First-principles data

| formula | symmetry | system | functional | result |
|---|---|---|---|---|
| NbOIBrCl | C2 | - | r2SCAN+rVV10 | volume 27.3 Å³/atom |
| SrRhCu2Ga4 | R-3m | - | r²SCAN | volume 17.8 Å³/atom |
| V2Cu | Immm | - | r²SCAN | shear modulus 66 GPa; Young's modulus 172 GPa |
| ScHfCoRh | F-43m | - | r²SCAN | absorption of a small sphere in water (400 to 700 nm) 14 μm²/μm³; absorption of a small sphere in water (700 to 1350 nm) 7.5 μm²/μm³ |
| MgZnSi2P4(001) surface | I-4 | top layer a half-occupied layer of P, then ZnSi, from the bulk band edges | r²SCAN | surface ionization energy 6.06 eV |
| KNaTeBr6 | P312 | - | r²SCAN | lowest optical phonon at the zone centre (negative if imaginary) 10.14 cm⁻¹; mean electronic relative permittivity 3.347; long-wavelength refractive index (mean over directions) 1.829; birefringence (extraordinary less ordinary index) -0.067 |
| BaPdSn2 | Cmcm | - | r²SCAN | shear modulus 27.8 GPa; Young's modulus 71.8 GPa; Poisson ratio 0.29; density 7.11 g/cm³; hydrostatic bulk modulus 57.2 GPa; universal anisotropy index 0.30 |
| LaNiIr2 | R-3m | - | r²SCAN | width of hyperbolic range 0.00 eV; mean interband ε2 from 800 to 2500 nm 58 |